Calculated properties

crystal  space group  functional  remark  result
monoclinic BaSiH₆  #15  PBE  -  total spin moment per formula unit 0.00 μB
orthorhombic La₃FeO₆  #36  r2SCAN+U  -  total spin moment 5.0 μB/formula unit
trigonal HgScIO₆  #163  r2SCAN+rVV10  -  total magnetic moment 0.00 μB/formula unit
monoclinic FeNi₂B₃  #12  r²SCAN  another spin order may be lower  total spin moment per formula unit 1.37 μB
Cu4CdZnO8  I-4  HSEsol  -  magnetic moment 0.00 μB per formula unit
tetragonal Fe₂CoPd  #123  PBEsol  another spin order may be lower  total magnetic moment 7.72 μB per formula unit
cubic Ca₂FeMoO₆  #225  LAK  another spin order may be lower  magnetic moment 1.24 μB per formula unit
monoclinic Rb₂AuF₆  #12  r²SCAN  -  total spin moment 0.00 μB per formula unit